Computed values

Co$_{2}$Ir (space group C2/m) | r2SCAN | relative change in magnetic moment per unit volumetric strain, (dM/M)/(dV/V): 0.65 | bulk modulus (K): 230 GPa